DFT results

Q: What does r²SCAN give for the (201) surface of AgAsO2 (C2)?
A: The specific surface energy is 0.42 J/m².

Task: estimate the r²SCAN result for the (023) surface of Ti4SiN2 (Cmcm).
Answer: specific surface energy 2.18 J/m²

Task: estimate the r²SCAN result for a Hg2 La1 Pd5(116) slab (I4/mmm, No. 139).
Answer: specific surface energy 0.96 J/m²

Task: estimate the r2SCAN+rVV10 result for a Pt3 Se4 Sr1(310) slab (Pm-3n, No. 223).
Answer: specific surface energy 0.91 J/m²